Computed values

Crystal & Symmetry & Method & Result \\
\hline
RbRhTe2 & R-3m & r²SCAN & volume of the unit cell (hexagonal axes) 354.2 Å³; number of atoms in the cell 12; volume per atom 29.52 Å³ \\
zinc-blende aluminum phosphide & - & PET-OMAD-S+D3(BJ) (machine-learned potential) & volume of the unit cell 159.7 Å³; number of formula units Z 4 \\
B2 TiRu & - & PET-OMat-S (machine-learned potential) & volume of the unit cell 29.24 Å³; number of formula units Z 1 \\
InGaTe$_2$ & R$\bar{3}$m & CHGNet 0.3.0 (machine-learned potential) & volume of the unit cell (hexagonal axes) 361.6 Å³; number of formula units Z 3 \\